Simulation summary

Formula	Symmetry	Theory	Result
Nd$_3$O$_4$F	R$\bar{3}$m	r2SCAN	volume of the unit cell (hexagonal axes, 48 atoms) 732.0 Å³; volume per atom 15.25 Å³
Mg6IrPd2	P-3m1	AM05	volume of the unit cell 153.1 Å³; number of formula units Z 1
Tl$_3$VSeS$_3$	R3m	HSE06	volume of the unit cell (hexagonal axes) 684.8 Å³; number of atoms in the cell 24
Ba$_3$CdO$_4$	Amm2	HSE06	volume of the unit cell (16 atoms) 321.0 Å³
LiPbOI	C2/m	PBE	volume of the unit cell (16 atoms) 420.6 Å³
Pb$_6$CdS$_7$	I4/mmm	r2SCAN+rVV10	volume of the unit cell (Z = 2) 714.8 Å³; volume per atom 25.53 Å³
KIr$_2$P$_2$	I4/mmm	r2SCAN	volume of the unit cell (Z = 2) 202.6 Å³
CsTlTiH6	P3m1	PBE	volume of the unit cell 152.8 Å³; number of formula units Z 1
TiSn$_{15}$H$_{64}$	P1	rev-vdW-DF2	volume of the unit cell (Z = 1) 1246 Å³
Y$_3$C$_5$	P4/mmm	r2SCAN	volume of the unit cell (8 atoms) 119.7 Å³
GeZr$_3$O$_8$	C222	r2SCAN	volume of the unit cell 319.7 Å³; number of atoms in the cell 24
NiPtLi$_{12}$	P2/m	PET-OMat-S (machine-learned potential)	volume of the unit cell (Z = 1) 221.7 Å³; volume per atom 15.84 Å³